First-principles data

| crystal | symmetry | theory | wavenumber of the most intense infrared band [1/cm] | maximum IR mode intensity [km/mol] | combined IR intensity of all vibrational modes [km/mol] | maximum polar LO phonon wavenumber [1/cm] |
|---|---|---|---|---|---|---|
| TiFeCoAl | F4̄3m, no. 216 | DFT-r2SCAN | 298 | 2631 | 4524 | 388 |